With r2SCAN, we obtain for TiV₅N₃ (space group Cm) a transport spin polarization (negative if minority spins dominate) of 0.00 %, a lowest plasma frequency ω_p along any direction of 3.12 eV, a free-carrier plasma frequency along the direction where it is highest of 3.79 eV, a ρλ figure of merit of 14.2 10⁻¹⁶ Ω m², a ρλ along the best axis of 11.9 10⁻¹⁶ Ω m² and a ρλ along the worst axis of 16.0 10⁻¹⁶ Ω m². Calculations on Cu₂Nb₈O₂₁ (space group C2/m) with r2SCAN yield a largest phonon frequency in the Brillouin zone of 978 1/cm, a highest zone-center longitudinal optical phonon frequency of 978 1/cm, a first moment of the normalized phonon density of states of 379 1/cm, a Debye temperature from the mean lattice vibrational frequency of 726 K, a largest frequency gap in the phonon band structure of 17 1/cm and a phonon zero-point energy E_ZP of 70.4 meV atom⁻¹. With PBEsol, we obtain for PtCu₃ (space group I4/mmm) a density of electronic states g(E) within roughly 0.4 eV on either side of the Fermi level of 0.325 states/eV per atom. Calculations on the Zr₆Sn₂O(110) surface (space group P4/mnc) with r2SCAN yield an E_surf of 1.57 J/m². Calculations on ZrNbCN (space group Pmma) with LDA yield a density of electronic states g(E) within roughly 0.2 eV on either side of the Fermi level of 0.245 states/eV per atom. With r2SCAN+U+rVV10 shifted to the HSE06 gap, we obtain for TiGeO₃ (space group R3̄) a calculated absorption onset relative to the band gap of 0.48 eV, a direct absorption onset at α = 10 μm⁻¹ of 3.01 eV, an α_dir(589 nm) of 0.00 per μm and an ideal solar cell efficiency for a 0.5 μm thick absorber with direct absorption only of 11.7 %. With PBEsol, we obtain for a (110) film of LiCaCoH₆ (about 9 Å thick, with Cl for the outermost H) a density of electronic states g(E) within roughly 0.2 eV on either side of the Fermi level of 0.112 states/eV per atom. Calculations on TaNb₂Pt₃ (space group Pmma) with r2SCAN yield an electronic density of states N(E_F) with SO coupling of 0.44 per eV per atom and a SOC-corrected cohesive energy of 6.66 eV/atom.